GGA-PBEsol predicts that ScYO3 (space group R-3) has a unit cell volume (hexagonal axes, Z = 6) of 384.6 Å³. SCAN0 gives Co2SbAsS2 (space group P21) a unit cell volume of 184.2 Å³, a number of atoms in the cell of 12 and a volume per atom of 15.35 Å³.